{"compound": "CCsN₂Rb", "space_group": "Cm, #8", "method": "r²SCAN", "nearest-neighbour C–N distance [Å]": 1.24, "nearest-neighbour Rb–C distance [Å]": 3.03, "nearest-neighbour Cs–N distance [Å]": 3.05}
{"compound": "BaCaPt2Zn2", "space_group": "P-3m1", "method": "r²SCAN", "nearest-neighbour Pt–Zn distance [Å]": 2.55, "nearest-neighbour Ca–Zn distance [Å]": 3.07, "nearest-neighbour Ba–Pt distance [Å]": 3.46}
{"compound": "CoMg₂Y", "space_group": "Cmcm, #63", "method": "r²SCAN", "nearest-neighbour Mg–Co distance [Å]": 2.70, "nearest-neighbour Y–Co distance [Å]": 2.85}
{"compound": "AuN₂PTi₄", "space_group": "P6̄m2, #187", "method": "r²SCAN", "nearest-neighbour Ti–N distance [Å]": 2.08, "nearest-neighbour Ti–P distance [Å]": 2.47, "nearest-neighbour Ti–Au distance [Å]": 2.84}
{"compound": "AuGeSi", "space_group": "Amm2", "method": "r²SCAN", "nearest-neighbour Ge–Si distance [Å]": 2.38, "nearest-neighbour Au–Si distance [Å]": 2.42}
{"compound": "Ag₅Br₆Li", "space_group": "P3m1, #156", "method": "r2SCAN+rVV10", "nearest-neighbour Li–Br distance [Å]": 2.59, "nearest-neighbour Ag–Br distance [Å]": 2.61}
{"compound": "ScMg2Au3", "space_group": "P-3m1", "method": "r²SCAN", "nearest-neighbour Mg–Au distance [Å]": 2.83, "nearest-neighbour Sc–Au distance [Å]": 2.85}
{"compound": "KO₆RuTe", "space_group": "P312, #149", "method": "r²SCAN", "nearest-neighbour Te–O distance [Å]": 1.94, "nearest-neighbour Ru–O distance [Å]": 1.96, "nearest-neighbour K–O distance [Å]": 2.74}
{"compound": "Br₄HgSn₂", "space_group": "Cc, #9", "method": "r2SCAN+rVV10", "nearest-neighbour Sn–Br distance [Å]": 2.76, "nearest-neighbour Hg–Sn distance [Å]": 2.87}
{"compound": "B₂BaH₁₁N", "space_group": "Pnma, #62", "method": "r²SCAN", "nearest-neighbour N–H distance [Å]": 1.01, "nearest-neighbour B–H distance [Å]": 1.22, "nearest-neighbour Ba–H distance [Å]": 2.76}
{"compound": "CeDySe₄Tl₂", "space_group": "P2/m, #10", "method": "r2SCAN+rVV10", "nearest-neighbour Dy–Se distance [Å]": 2.87, "nearest-neighbour Ce–Se distance [Å]": 2.96, "nearest-neighbour Tl–Se distance [Å]": 3.27}
{"compound": "Al₂Au₂Tb", "space_group": "P4/nmm, #129", "method": "r²SCAN", "nearest-neighbour Au–Al distance [Å]": 2.46, "nearest-neighbour Tb–Al distance [Å]": 3.29}
{"compound": "BiCs₂In₇", "space_group": "P4̄m2, #115", "method": "r²SCAN", "nearest-neighbour In–In distance [Å]": 2.96, "nearest-neighbour In–Bi distance [Å]": 3.11, "nearest-neighbour Cs–In distance [Å]": 3.96}
{"compound": "CoHo₈In₃", "space_group": "P6₃mc, #186", "method": "r²SCAN", "nearest-neighbour Ho–Co distance [Å]": 2.69, "nearest-neighbour Ho–In distance [Å]": 3.05}
{"compound": "LiRa2ReO6", "space_group": "Fm-3m", "method": "r²SCAN", "nearest-neighbour Re–O distance [Å]": 1.89, "nearest-neighbour Li–O distance [Å]": 2.26, "nearest-neighbour Ra–O distance [Å]": 2.94}
{"compound": "Li₄O₁₈P₆Sn", "space_group": "P1, #1", "method": "r²SCAN", "nearest-neighbour P–O distance [Å]": 1.47, "nearest-neighbour Li–O distance [Å]": 1.97, "nearest-neighbour Sn–O distance [Å]": 2.25}
{"compound": "CmSeCl", "space_group": "Pnma", "method": "r²SCAN", "shortest Cm–Cl bond length [Å]": 2.86, "shortest Cm–Se bond length [Å]": 3.00}
{"compound": "ScZr4TiSi4", "space_group": "P4/m", "method": "r²SCAN", "nearest-neighbour Si–Si distance [Å]": 2.45, "nearest-neighbour Ti–Si distance [Å]": 2.74, "nearest-neighbour Zr–Si distance [Å]": 2.75, "nearest-neighbour Sc–Si distance [Å]": 2.78}
{"compound": "Mg2CdSb2", "space_group": "P3m1", "method": "r2SCAN+rVV10", "nearest-neighbour Mg–Sb distance [Å]": 2.85, "nearest-neighbour Cd–Sb distance [Å]": 2.86}
{"compound": "La3PdGa10", "space_group": "Pmmm", "method": "r²SCAN", "nearest-neighbour Ga–Ga distance [Å]": 2.44, "nearest-neighbour Pd–Ga distance [Å]": 2.56, "nearest-neighbour La–Ga distance [Å]": 3.25}
{"compound": "Y4Fe3IrSi4", "space_group": "P-4m2", "method": "r²SCAN", "nearest-neighbour Fe–Si distance [Å]": 2.39, "nearest-neighbour Ir–Si distance [Å]": 2.39, "nearest-neighbour Y–Fe distance [Å]": 2.96, "nearest-neighbour Y–Si distance [Å]": 2.99}
{"compound": "Ba8Sr2Ca", "space_group": "C2/m", "method": "r²SCAN", "nearest-neighbour Ba–Ca distance [Å]": 4.23, "nearest-neighbour Ba–Ba distance [Å]": 4.27, "nearest-neighbour Sr–Sr distance [Å]": 4.29}
{"compound": "ZrRhIrGa", "space_group": "I-4m2", "method": "r²SCAN", "nearest-neighbour Rh–Ga distance [Å]": 2.75, "nearest-neighbour Zr–Ir distance [Å]": 2.75, "nearest-neighbour Zr–Rh distance [Å]": 2.75}
{"compound": "AuIn₈Sr₂", "space_group": "P4/mmm, #123", "method": "r²SCAN", "nearest-neighbour Au–In distance [Å]": 2.89, "nearest-neighbour In–In distance [Å]": 3.11, "nearest-neighbour Sr–In distance [Å]": 3.34}